DFT results

Crystal & Functional & Remark & Result \\
\hline
a-Si-Ti-O (cation ratio Si:Ti = 92:8) & r²SCAN with HSE06's shift & a learned potential made the glass & computed optical gap E_opt from Tauc extrapolation 5.066 eV; refractive index (633 nm) 1.511 \\
amorphous Sb59Si8Te28Se5 & r²SCAN with HSE06's shift & a learned potential made the glass; this method failed a lab check: Tauc gap, between like materials & computed optical gap E_opt from Tauc extrapolation 0.390 eV \\
a-LaSrOx (La:Sr = 69:31) & r²SCAN with HSE06's shift & a learned potential made the glass & computed optical gap E_opt from Tauc extrapolation 4.365 eV; refractive index (633 nm) 2.001 \\
a-Si–Sb–Se–S (15 at.% Si, 23 at.% Sb, 54 at.% Se and 8 at.% S) & r²SCAN with HSE06's shift & a learned potential made the glass; this method failed a lab check: Tauc gap, between like materials & computed optical gap E_opt from Tauc extrapolation 1.841 eV \\
a-Ge–Te–Se (37 at.% Ge, 39 at.% Te and 24 at.% Se) & r²SCAN with HSE06's shift & a learned potential made the glass; this method failed a lab check: Tauc gap, between like materials & computed optical gap E_opt from Tauc extrapolation 0.716 eV \\
amorphous Zr77Al23 oxynitride with 28% N & r²SCAN with HSE06's shift & a learned potential made the glass & computed optical gap E_opt from Tauc extrapolation 3.51 eV; refractive index (633 nm) 2.314 \\
a-Ge–As–Se–S (48 at.% Ge, 20 at.% As, 12 at.% Se and 20 at.% S) & r²SCAN with HSE06's shift & a learned potential made the glass; this method failed a lab check: Tauc gap, between like materials & computed optical gap E_opt from Tauc extrapolation 0.644 eV \\
a-HfAlLaZrOx (Hf:Al:La:Zr = 40:20:20:20) & r²SCAN with HSE06's shift & a learned potential made the glass & computed optical gap E_opt from Tauc extrapolation 5.36 eV; refractive index (633 nm) 2.034 \\
amorphous tin hafnium oxide (Sn0.72Hf0.28O2) & r²SCAN with HSE06's shift & a learned potential made the glass & computed optical gap E_opt from Tauc extrapolation 3.029 eV; refractive index (633 nm) 2.059 \\
a-Si-B-O-N (cation ratio Si:B = 88:12, N/(N+O) = 0.85) & r²SCAN with HSE06's shift & a learned potential made the glass & computed optical gap E_opt from Tauc extrapolation 4.432 eV; refractive index (633 nm) 1.956 \\
a-Si-B-Al-O-N (cation ratio Si:B:Al = 60:32:8, N/(N+O) = 0.5) & r²SCAN with HSE06's shift & a learned potential made the glass & computed optical gap E_opt from Tauc extrapolation 5.099 eV; refractive index (633 nm) 1.736 \\
a-Si-Ca-O-N (cation ratio Si:Ca = 66:34, N/(N+O) = 0.33) & r²SCAN with HSE06's shift & a learned potential made the glass & computed optical gap E_opt from Tauc extrapolation 5.282 eV; refractive index (633 nm) 1.743 \\
amorphous hafnium silicon oxide (Hf0.72Si0.28O2) & r²SCAN with HSE06's shift & a learned potential made the glass & computed optical gap E_opt from Tauc extrapolation 5.710 eV; refractive index (633 nm) 1.932 \\
a-Si-Al-O-N (cation ratio Si:Al = 76:24, N/(N+O) = 0.13) & r²SCAN with HSE06's shift & a learned potential made the glass & computed optical gap E_opt from Tauc extrapolation 5.917 eV; refractive index (633 nm) 1.569 \\
a-Al-Si-O-N (cation ratio Al:Si = 88:12, N/(N+O) = 0.16) & r²SCAN with HSE06's shift & a learned potential made the glass & computed optical gap E_opt from Tauc extrapolation 5.100 eV; refractive index (633 nm) 1.730 \\
a-HfLaAlTaOx (Hf:La:Al:Ta = 48:23:22:7) & r²SCAN with HSE06's shift & a learned potential made the glass & computed optical gap E_opt from Tauc extrapolation 5.415 eV; refractive index (633 nm) 2.008 \\